r2SCAN predicts that cubic ZnRhRuTa (F-43m) has a formation energy relative to the convex hull of 0.0 meV per atom, a cohesive energy per atom of 5.88 eV atom⁻¹, a DOS at EF of 0.08 per eV per atom, a bare linear specific-heat coefficient γb of 0.80 mJ/(mol K²), a ρ of 12.93 g/cm3 and a formation energy with SOC of -0.588 eV atom⁻¹. r2SCAN gives monoclinic Zn3Ir2Mg2 (C2/m) a formation energy relative to the convex hull of 90 meV per atom, a cohesive energy per atom of 3.44 eV atom⁻¹, a DOS at EF of 0.26 per eV per atom, a bare linear specific-heat coefficient γb of 4.34 mJ/(mol K²), a ρ of 9.32 g/cm3 and a formation energy with SOC of -0.268 eV atom⁻¹. r2SCAN predicts that monoclinic V2PdS5 (C2/m) has a formation energy relative to the convex hull of 74 meV per atom, a cohesive energy per atom of 4.36 eV atom⁻¹, a DOS at EF of 0.19 per eV per atom, a bare linear specific-heat coefficient γb of 3.60 mJ/(mol K²) and a ρ of 4.35 g/cm3. r2SCAN predicts that orthorhombic InPtPd14 (Amm2) has a formation energy relative to the convex hull of 26 meV per atom, a cohesive energy per atom of 4.20 eV atom⁻¹, a DOS at EF of 1.28 per eV per atom, a bare linear specific-heat coefficient γb of 48.2 mJ/(mol K²), a ρ of 12.26 g/cm3 and a formation energy with SOC of -0.111 eV atom⁻¹. r2SCAN gives tetragonal Ag4Sc3 (I4/mmm) a formation energy relative to the convex hull of 28 meV per atom, a cohesive energy per atom of 3.62 eV atom⁻¹, a DOS at EF of 0.43 per eV per atom, a bare linear specific-heat coefficient γb of 7.07 mJ/(mol K²) and a ρ of 6.89 g/cm3. r2SCAN predicts that tetragonal Co2ScB2C (I4/mmm) has a formation energy relative to the convex hull of 52 meV per atom, a cohesive energy per atom of 6.00 eV atom⁻¹, a DOS at EF of 0.34 per eV per atom, a bare linear specific-heat coefficient γb of 4.86 mJ/(mol K²) and a ρ of 5.46 g/cm3. r2SCAN predicts that orthorhombic PtIrCoTa (Pmmm) has a formation energy relative to the convex hull of 25 meV per atom, a cohesive energy per atom of 6.94 eV atom⁻¹, a DOS at EF of 0.30 per eV per atom, a bare linear specific-heat coefficient γb of 2.80 mJ/(mol K²), a ρ of 18.19 g/cm3 and a formation energy with SOC of -0.566 eV atom⁻¹. r2SCAN gives orthorhombic Zn2Cu (Cmcm) a formation energy relative to the convex hull of 26 meV per atom, a cohesive energy per atom of 2.37 eV atom⁻¹, a DOS at EF of 0.23 per eV per atom, a bare linear specific-heat coefficient γb of 1.65 mJ/(mol K²) and a ρ of 8.34 g/cm3. In the lab, Zn2Cu (danbaite, cubic) shows a density of 7.36 g/cm³ (calculated from cell, X-ray).